At the r²SCAN level, In<sub>3</sub>GaAlSb<sub>5</sub> (R3m, No. 160) shows a cell volume (hexagonal axes) of 982.4 Å³ and a number of formula units Z of 3.
According to r²SCAN, Ag<sub>5</sub>CuSn<sub>2</sub> (Pmm2, No. 25) has a cell volume (8 atoms) of 144.6 Å³.